First-principles data

monoclinic NbFeLi3O5 (space group Cm, no. 8) / DFT-HSE06 / net magnetic moment: 0.00 μB/formula unit